DFT results

| compound | space group | theory | remark | result |
|---|---|---|---|---|
| hexagonal LaIrCu | P-6m2, no. 187 | GAM | doubtful: it relaxed to a cell whose proportions differ from the given one's by over 8% | volume of the unit cell 65.25 Å³; number of formula units Z 1 |
| Y2Fe3Co | R-3m | r²SCAN | - | volume of the unit cell (hexagonal axes, Z = 3) 295.7 Å³; volume per atom 16.43 Å³ |
| hexagonal TlPbLuF₆ | P-6, no. 174 | HSE06 | - | volume of the unit cell (Z = 1) 135.0 Å³ |
| monoclinic ScHfGe₄ | Pm, no. 6 | SevenNet-0 (machine-learned potential) | - | volume of the unit cell 110.7 Å³; number of formula units Z 1; volume per atom 18.45 Å³ |
| trigonal GeSn₁₀C | P3m1, no. 156 | r2SCAN+SOC | - | volume of the unit cell (Z = 1) 372.2 Å³ |
| monoclinic BaHfSb₂O₈ | C2/m, no. 12 | MACE-MPA-0+D3(BJ) (machine-learned potential) | - | volume of the unit cell (Z = 2) 414.0 Å³ |
| cubic Cd₃ZnTe₄ | P-43m, no. 215 | r2SCAN+rVV10 | - | volume of the unit cell 263.5 Å³; number of formula units Z 1 |
| rhombohedral H₃SI | R3m, no. 160 | PET-OMAD-S+D3(BJ) (machine-learned potential) | - | volume of the unit cell (hexagonal axes) 242.8 Å³; number of formula units Z 3; volume per atom 16.19 Å³ |
| orthorhombic Co₂Ni₄Si₃ | Amm2, no. 38 | r²SCAN | - | volume of the unit cell (Z = 2) 192.1 Å³ |
| trigonal CsK₂I₃ | P-3m1, no. 164 | PET-OMAD-S+D3(BJ) (machine-learned potential) | - | volume of the unit cell (6 atoms) 260.3 Å³ |
| V2CS | R-3m | SevenNet-l3i5 (machine-learned potential) | - | volume of the unit cell (hexagonal axes) 134.9 Å³; number of atoms in the cell 12 |
| Rb2AgAlSb2 | Ibam | r2SCAN+rVV10 | - | volume of the unit cell (24 atoms) 751.9 Å³ |